Computed values

1. monoclinic YAgO2 (P2_1/c, monoclinic): r2SCAN unit cell volume (Z = 4) 231.8 Å³
2. monoclinic Fr2NiI4 (P2_1/m, monoclinic): r²SCAN+U+rVV10 unit cell volume 643.7 Å³, number of formula units Z 2, volume per atom 45.98 Å³